Calculations on tetragonal CuZn2AlTe4 (I-42m, tetragonal) with r2SCAN meta-GGA yield a volume of the unit cell (16 atoms) of 447.7 Å³.

With rev-vdW-DF2, we obtain for monoclinic ThI3F (C2/m, monoclinic) a unit cell volume (Z = 4) of 711.4 Å³.

With PET-MAD-S 1.6 (machine-learned potential), we obtain for monoclinic Y2HfC3 (C2/m, monoclinic) a unit-cell volume (Z = 2) of 181.1 Å³ and a volume per atom of 15.09 Å³.

Calculations on monoclinic Sc3Au2Zn4 (C2/m, monoclinic) with DFT (PBEsol) yield a conventional cell volume (18 atoms) of 308.6 Å³ and a volume per atom of 17.14 Å³.

With HSEsol, we obtain for rhombohedral In2Ga3SbAs4 (R3m, rhombohedral) a unit cell volume (hexagonal axes) of 767.5 Å³ and a number of formula units Z of 3.

Calculations on orthorhombic Hf2Zr4GaSb2 (Amm2, orthorhombic) with HSE06 hybrid DFT yield a unit cell volume of 388.1 Å³ and a number of atoms in the cell of 18.

With rev-vdW-DF2, we obtain for orthorhombic Pb2SnSSe2 (Fmm2, orthorhombic) a unit cell volume (Z = 4) of 661.9 Å³ and a volume per atom of 27.58 Å³.

Calculations on rhombohedral Sc4Ir2Zn (R-3m, rhombohedral) with r2SCAN meta-GGA yield a unit-cell volume (hexagonal axes) of 398.6 Å³ and a number of formula units Z of 3.

Calculations on monoclinic KInP2S7 (C2, monoclinic) with DFT (PBEsol) yield a cell volume of 544.0 Å³ and a number of atoms in the cell of 22.

With DFT (PBEsol), we obtain for BaLaCd2Sn2 (P-3m1) a volume of the conventional unit cell (Z = 1) of 178.7 Å³.

Calculations on trigonal ZrGeSi2O8 (P3, trigonal) with rigid-ion Morse (force field) yield a unit cell volume (Z = 1) of 243.9 Å³.

Calculations on SrMgCuSi2 (I-4m2) with r2SCAN meta-GGA yield a unit-cell volume (Z = 2) of 196.5 Å³.

Calculations on orthorhombic TaRh (Pmma, orthorhombic) with PET-MAD-S 1.6 (machine-learned potential) yield a unit cell volume of 187.1 Å³ and a number of formula units Z of 6.

With r2SCAN meta-GGA, we obtain for triclinic In4B9Se9 (P-1, triclinic) a unit cell volume (Z = 2) of 1144 Å³.

With DFT (PBE), we obtain for AgAu2 (Cmcm) a unit cell volume (Z = 4) of 214.5 Å³ and a volume per atom of 17.88 Å³.

With HSE06 hybrid DFT, we obtain for rhombohedral Ti4NbMo3C4 (R3m, rhombohedral) a volume of the unit cell (hexagonal axes, Z = 3) of 456.5 Å³.

Calculations on hexagonal CoPtNi6 (P-6m2, hexagonal) with HISS yield a volume of the conventional unit cell (Z = 1) of 101.8 Å³.

With DFT-LDA, we obtain for orthorhombic HfSnS4 (Imma, orthorhombic) a volume of the unit cell of 533.7 Å³, a number of formula units Z of 4 and a volume per atom of 22.24 Å³.

With DFT (PBEsol), we obtain for Mn3Co2IrSi6 (C2/m) a unit-cell volume of 262.0 Å³ and a number of atoms in the cell of 24.

Calculations on SnGe (P63mc) with GFN1-xTB (tight binding) yield a unit cell volume (4 atoms) of 113.1 Å³.

With r2SCAN+U, we obtain for Li5CoCl8 (Immm) a conventional cell volume (Z = 2) of 531.7 Å³.

Calculations on trigonal YScZr (P3m1, trigonal) with rev-vdW-DF2 yield a cell volume (Z = 1) of 77.07 Å³ and a volume per atom of 25.69 Å³.

Calculations on orthorhombic Au3Sn (Imm2, orthorhombic) with r2SCAN meta-GGA yield a unit cell volume (8 atoms) of 156.3 Å³.

Calculations on rhombohedral Cd2Zn3S3Te2 (R3m, rhombohedral) with CHGNet 0.3.0+D3(BJ) (machine-learned potential) yield a unit cell volume (hexagonal axes) of 747.5 Å³ and a number of formula units Z of 3.